1. Sr$_{0.9}$Lu$_{0.1}$O$_{1.05}$ gate dielectric on 4H-SiC: r2SCAN with hybrid band edges (remark: a learned potential made the glass) VBO (barrier for holes) 1.84 eV
2. HfO$_{2}$–largely disordered Ta$_{3}$Be interface, interfacial oxygen 2 nm⁻²: r2SCAN with HSE06 band edges (remark: a learned potential made the glass; doubtful) barrier height Φ$_{Bp}$ 4.232 eV
3. P$_{0.9}$Hf$_{0.1}$O$_{2.45}$ gate dielectric on 4H-SiC: r2SCAN with hybrid band edges (remark: a learned potential made the glass) VBO (barrier for holes) 1.295 eV
4. ZrO$_{2}$–crystalline W$_{3}$MoC$_{4}$ interface, interfacial oxygen 4.5 nm⁻²: r2SCAN with HSE06 band edges (remark: a learned potential made the glass; doubtful) barrier height Φ$_{Bp}$ 2.97 eV
5. fcc Cu(111)/orthorhombic CsPbBr$_{3}$(010) interface: r2SCAN+rVV10 with HSE06 band edges (remark: this method failed a lab check: a barrier's change between two metals on one substrate) barrier height Φ$_{Bp}$ 0.913 eV
6. P63/mcm Ti5Si3(10-10) on C2/c BiVO4(010): r2SCAN+rVV10 with HSE06 band edges (remark: this method failed a lab check: a barrier's change between two metals on one substrate) barrier height Φ$_{Bp}$ 2.82 eV
7. Al$_{2}$O$_{3}$–crystalline V$_{3}$ZrN$_{4}$ interface, interfacial oxygen 2 nm⁻²: r2SCAN with HSE06 band edges (remark: a learned potential made the glass; doubtful) barrier height Φ$_{Bp}$ 4.102 eV
8. TaYO$_{4}$ gate dielectric on GaN: r2SCAN with hybrid band edges (remark: a learned potential made the glass) VBO (barrier for holes) 1.15 eV